* Ca₅Cu₂Ga₂As₄S₂ (R-3m): r2SCAN+rVV10, harmonic, at constant volume harmonic heat capacity at 298 K by r2SCAN 351 J/(mol K)